DFT results

## HfZrC2 (R-3m)
PBE results
conventional cell volume (hexagonal axes, 12 atoms): 153.8 Å³

## Te2Se (#160)
LDA results
conventional cell volume (hexagonal axes): 258.3 Å³
number of atoms in the cell: 9